Simulation summary

Crystal & Symmetry & Functional & E$_{f}$ [eV atom⁻¹] & lab value \\
\hline
Ga5N2As2Sb & R3m & DFT-r2SCAN & -0.07 & - \\
rocksalt lithium hydride & - & PET-MAD (a learned potential that was trained on r²SCAN), at its own relaxed structure and not DFT's & -0.47 & formation enthalpy = -21.6 kcal/mol, or -0.468 eV/atom (rock-salt) \\
Co$_{2}$Ni$_{4}$Ge$_{3}$ & Pnma & DFT-r2SCAN & -0.18 & - \\
Heusler LiPd2Ge & Fm-3m & DFT-HSE06 & -0.70 & - \\